Calculated properties

At the r2SCAN+rVV10 level, Rb<sub>2</sub>Eu<sub>2</sub>BiSb [P4mm, tetragonal] shows a modulus of the Eu atomic spin moment with SO coupling of 6.89 μ_B and a total spin magnetization with SOC of 13.97 μB per formula unit.
At the r²SCAN level, NbRhPt14 [P4/mmm] shows a modulus of the Rh atomic spin moment with SO coupling of 0.00 μ_B and a total spin magnetization with SOC of 0.00 μB per formula unit.
At the r2SCAN+rVV10 level, KAm<sub>2</sub>Cl<sub>8</sub> [P-1, triclinic] shows a modulus of the Am atomic spin moment with SO coupling of 5.18 μ_B and a total spin magnetization with SOC of 10.70 μB per formula unit.
According to r2SCAN+rVV10, BaYNiTe3 [C2/m] has a modulus of the Ni atomic spin moment with SO coupling of 0.81 μ_B.
At the r2SCAN+rVV10 level, Rb<sub>2</sub>Pu<sub>2</sub>ZrSe<sub>6</sub> [C2/m, monoclinic] shows a modulus of the Pu atomic spin moment with SO coupling of 4.63 μ_B and a total spin magnetization with SOC of 9.72 μB per formula unit.
At the r²SCAN level, Ra2GdPaO6 [Fm-3m] shows a modulus of the Gd atomic spin moment with SO coupling of 6.81 μ_B and a total spin magnetization with SOC of 6.97 μB per formula unit.
According to r²SCAN, Rb<sub>2</sub>OsF<sub>6</sub> [P-3m1, trigonal] has a modulus of the Os atomic spin moment with SO coupling of 0.93 μ_B.
At the r2SCAN+rVV10 level, YbOCl (ytterbium oxychloride) [R-3m, rhombohedral] shows a modulus of the Yb atomic spin moment with SO coupling of 0.85 μ_B and a total spin magnetization with SOC of 0.91 μB per formula unit.
At the r²SCAN level, Ra2CuSi2O7 [P-421m] shows a modulus of the Cu atomic spin moment with SO coupling of 0.68 μ_B.
According to r2SCAN+rVV10, Na<sub>2</sub>SrUTe<sub>4</sub> [I-4m2, tetragonal] has a modulus of the U atomic spin moment with SO coupling of 2.08 μ_B.
At the r²SCAN level, Hf<sub>8</sub>Fe<sub>2</sub>Pt [C2/m, monoclinic] shows a modulus of the Fe atomic spin moment with SO coupling of 0.68 μ_B.
According to r2SCAN+rVV10, monoclinic S6Sr2Tl3U [#12] has a modulus of the U atomic spin moment with SO coupling of 1.11 μ_B.